DFT results

| compound | space group | method | result |
|---|---|---|---|
| Co3Nb | P63mc | revPBE | unit-cell volume 302.9 Å³; number of formula units Z 6 |
| CoNiSi | F-43m | SevenNet-0 (machine-learned potential) | unit-cell volume 151.1 Å³; number of atoms in the cell 12 |
| L12 Pd3Ti | - | SevenNet-l3i5 (machine-learned potential) | unit-cell volume 60.67 Å³; number of formula units Z 1 |
| AgBO2 (silver metaborate) | C2/c | r²SCAN+rVV10 | unit-cell volume 191.1 Å³; number of atoms in the cell 16 |
| In2ZnZr | P4/mmm | r²SCAN+SOC | unit-cell volume (Z = 1) 79.90 Å³; volume per atom 19.97 Å³ |
| LiScTe2 | Imm2 | PET-MAD-S 1.6 (machine-learned potential) | unit-cell volume 415.7 Å³; number of atoms in the cell 16 |
| Co3NZn | Pm-3m | GGA-PBE | unit-cell volume (Z = 1) 52.45 Å³ |
| Al6RhZn2 | P-62m | HSE06 hybrid DFT | unit-cell volume 140.0 Å³; number of atoms in the cell 9; volume per atom 15.55 Å³ |